First-principles data

r²SCAN with HSE06 band edges gives O vacancy in cristobalite-type BPO4 in I-4 (remark: further charges may be stable) a luminescence band width at 300 K for capture of an electron by the defect with charge +1 of 1.15 eV.